Calculated properties

Q: What does vdW-DF-C09 give for cubic MnTlCs₂F₆ (space group Fm3̄m)?
A: The volume of the conventional unit cell is 735.4 Å³ and the number of atoms in the cell is 40.

Task: estimate the r2SCAN+rVV10 result for orthorhombic PaBa₂KSe₅ (space group Immm).
Answer: unit cell volume 648.7 Å³ and number of atoms in the cell 18

Task: estimate the MACE-MPA-0 (machine-learned potential) result for VRh (space group P4/mmm).
Answer: conventional cell volume 27.38 Å³ and number of formula units Z 1

Q: What does r²SCAN give for ScCo2Si3 (space group C2/m)?
A: The unit-cell volume is 473.8 Å³ and the number of formula units Z is 6.